{"compound": "monoclinic In6S7", "space_group": "P2_1/m, monoclinic", "system": "sulfur-site phosphorus (P_S), on the 2e position, fractional coordinates 0.24, 0.25, 0.23", "method": "r2SCAN with HSE06 band edges", "remark": "further charges may be stable", "ZPL position for electron capture by a center of charge 0 [eV]": 0.63, "lattice relaxation energy for electron capture by the 0 charge state [eV]": 0.27, "mean energy of the phonons coupled to electron capture by a center of charge 0 [meV]": 24, "lower limit of the Huang-Rhys parameter for electron capture at q = 0": 11.0, "configuration-coordinate crossing-point barrier for electron capture by the 0 charge state [eV]": 0.12, "luminescence band maximum for radiative capture of an electron by the defect with charge 0 [eV]": 0.36}
{"compound": "cubic Ga8SbAs7", "space_group": "F-43m, cubic", "system": "arsenic antisite on the gallium site (As_Ga), on the 16e position, fractional coordinates 0.13, 0.13, 0.13", "method": "DFT-HSE06", "remark": "further charges may be stable", "ZPL position for electron capture by a center of charge +2 [eV]": 0.55, "lattice relaxation energy for electron capture by the +2 charge state [eV]": 0.19, "mean energy of the phonons coupled to electron capture by a center of charge +2 [meV]": 22, "lower limit of the Huang-Rhys parameter for electron capture at q = +2": 8.3, "configuration-coordinate crossing-point barrier for electron capture by the +2 charge state [eV]": 0.18, "luminescence band maximum for radiative capture of an electron by the defect with charge +2 [eV]": 0.36}